Calculated properties

formula; method; remark; inverse interfacial capacitance density in the static limit [m²/F]; interface contribution to EOT (relaxed ions) [angstrom]
ScAl₃N₄ (010) (Cm)/WC (11-20) (P-6m2); r2SCAN+rVV10; "an idealized interface; this method failed its lab check"; -0.7; -0.2
Zr₃GeO₈ (001) (I-42m)/Nb (100) (Im-3m); r2SCAN+rVV10; "an idealized interface; this method failed its lab check"; -0.4; -0.1